PET-MAD predicts that Ba1 O6 Ta2 (Fm-3m) has a rise of pressure for each kelvin at fixed volume and 300 K by a learned potential of 3.65 MPa/K.